r2SCAN predicts that Nb$_6$Sn$_5$ [Immm] has a computed band gap of 0.00 eV. In experiments on it, the band gap is 0 eV (a metal, no gap).